Computed values

[r2SCAN+rVV10] GdSbTe3 (R3m): volume = 33.7 Å³ per atom